SrLaMgTaO6 (No. 7), Va_{Mg} defect; r2SCAN with HSE06 band edges; (+4/+3) level's depth below the conduction band minimum: 5.04 eV; (+3/+2) level's depth below the conduction band minimum: 4.76 eV; (+2/−1) level relative to the valence band maximum: 1.22 eV; (+2/−1) level's depth below the conduction band minimum: 4.58 eV
tricalcium tungstate (Ca3WO6) (No. 148), N_{O} defect, 18f lattice site located at 0.03, 0.18, 0.9; r2SCAN with HSE06 band edges; (+3/+2) level's depth below the conduction band minimum: 4.65 eV; (+2/+1) level relative to the valence band maximum: 1.63 eV; (+2/+1) level's depth below the conduction band minimum: 3.24 eV; (+1/0) level relative to the valence band maximum: 1.66 eV; (+1/0) level's depth below the conduction band minimum: 3.21 eV
BaSr2AlO4F (No. 140), N_{O} defect; r2SCAN with HSE06 band edges; (+3/+2) level's depth below the conduction band minimum: 5.96 eV; (+2/+1) level relative to the valence band maximum: 1.15 eV; (+2/+1) level's depth below the conduction band minimum: 4.97 eV; (+1/0) level relative to the valence band maximum: 1.21 eV; (+1/0) level's depth below the conduction band minimum: 4.91 eV